With r2SCAN, we obtain for Pd on Y's site in amorphous Y2O3 (mean over sites) (remark: the same calculation in HSE06 failed its lab check; a learned potential made the glass) a (0/+1) defect level above the top of the valence band of 0.94 eV, a (−1/0) defect level above the top of the valence band of 1.09 eV, a (−2/−1) defect level above the top of the valence band of 2.57 eV, a (−3/−2) defect level above the top of the valence band of 2.50 eV, a (−1/+1) defect level above the top of the valence band of 1.02 eV and a (−3/−1) defect level above the top of the valence band of 2.54 eV.

With r2SCAN with HSE06 band edges, we obtain for an O atom occupying a P lattice site in mercury phosphide HgP$_2$ in P4$_3$2$_1$2 (site multiplicity 8, Wyckoff letter b, coordinates 0.02, 0.02, 0.63) a (0/+1) defect level above the top of the valence band of 0.93 eV, a (0/+1) defect level below the bottom of the conduction band of 0.88 eV, a (−1/0) defect level above the top of the valence band of 0.94 eV and a (−1/0) defect level below the bottom of the conduction band of 0.88 eV.

With HSE06, we obtain for Cl on O's site in pyrochlore La2Hf2O7 in Fd-3m (site 48f at 0.42 0.12 0.12) a (−1/+1) defect level above the top of the valence band of 4.83 eV and a (−1/+1) defect level below the bottom of the conduction band of 1.16 eV.

Calculations on a Zn atom occupying a Ga lattice site in hexagonal digallium trisulfide (Wyck. 6a, frac. coords. 0.01 0.33 0) with HSE06 (remark: further charges may be stable) yield a (−1/0) defect level above the top of the valence band of 0.53 eV and a (−1/0) defect level below the bottom of the conduction band of 2.39 eV.

With r2SCAN+rVV10 with HSE06 band edges, we obtain for an As atom occupying a Te lattice site in zinc-blende ZnTe a (−1/0) defect level above the top of the valence band of 0.07 eV and a (−1/0) defect level below the bottom of the conduction band of 2.24 eV. Measurements on ZnTe (F-43m) find a defect level above the valence band of 79 meV (for As, acceptor).

Calculations on a missing Cl atom in ErPrH$_2$Cl$_4$ in P$\bar{6}$m2 (2h position, fractional coordinates 1/3, 2/3, 0.37) with HSE06 (remark: further charges may be stable; 4f levels left out) yield a (0/+1) defect level above the top of the valence band of 3.45 eV, a (0/+1) defect level below the bottom of the conduction band of 1.55 eV, a (−1/0) defect level above the top of the valence band of 4.78 eV and a (−1/0) defect level below the bottom of the conduction band of 0.21 eV.

Calculations on a Se interstitial in ordered Hg$_{0.25}$Cd$_{0.75}$Se in P$\bar{4}$3m with HSE06 yield a (+1/+2) defect level above the top of the valence band of 0.32 eV, a (+1/+2) defect level below the bottom of the conduction band of 0.75 eV, a (0/+1) defect level above the top of the valence band of 0.36 eV and a (0/+1) defect level below the bottom of the conduction band of 0.71 eV.

Calculations on a Dy atom occupying a Ba lattice site in Dion–Jacobson layered perovskite Ta$_3$Ba$_2$CsO$_{10}$ with r2SCAN with HSE06 band edges (remark: 4f levels left out) yield a (0/+1) defect level above the top of the valence band of 3.37 eV and a (0/+1) defect level below the bottom of the conduction band of 0.01 eV.

With DD-RSH-CAM, we obtain for a C atom occupying a Bi lattice site in barium magnesium bismuth fluoride BaMgBiF in P4/nmm a (−1/0) defect level above the top of the valence band of 0.98 eV and a (−1/0) defect level below the bottom of the conduction band of 0.73 eV.

With r2SCAN with HSE06 band edges, we obtain for a missing F atom in TbSF in P4/nmm (remark: 4f levels left out) a (0/+1) defect level above the top of the valence band of 2.15 eV and a (0/+1) defect level below the bottom of the conduction band of 0.02 eV.

With HSE06, we obtain for Si on Al's site in AuAlSe2 in Ibam (remark: further charges may be stable) a (−1/+1) defect level above the top of the valence band of 1.34 eV and a (−1/+1) defect level below the bottom of the conduction band of 0.70 eV.

Calculations on V on Ta's site in AgTaO3 in R-3c with HSE06 yield a (−1/0) defect level above the top of the valence band of 1.35 eV, a (−1/0) defect level below the bottom of the conduction band of 2.02 eV, a (−2/−1) defect level above the top of the valence band of 1.87 eV, a (−2/−1) defect level below the bottom of the conduction band of 1.50 eV, a (−3/−2) defect level above the top of the valence band of 3.28 eV and a (−3/−2) defect level below the bottom of the conduction band of 0.10 eV.